DFT results

Within r²SCAN+U, Sr2ZrVO6 [No. 62] is found to have a total magnetic moment per atom of 0.0 μB/atom. SrLaTiMoO6 [No. 47] was studied in r²SCAN, where its total magnetic moment per atom equals 0.0 μB/atom. Within r²SCAN, Pd3Pt4Au2 [P3m1] is found to have a total magnetic moment per atom of 0.2 μB/atom. Within r²SCAN, Ti4TaMn5 [No. 123] is found to have a total magnetic moment per atom of 0.4 μB/atom. U3Ru4Al12 [No. 194] was studied in r²SCAN, where its total magnetic moment per atom equals 0.0 μB/atom. Within r²SCAN+rVV10, Co2NbSe3 [No. 11] is found to have a total magnetic moment per atom of 0.0 μB/atom. Within r²SCAN, Y2MnCuSi4 [No. 38] (using the La2MnCuSi4 cell parameters) is found to have a total magnetic moment per atom of 0.3 μB/atom. Na6TlCl8 [No. 225] was studied in r²SCAN+rVV10, where its total magnetic moment per atom equals 0.0 μB/atom.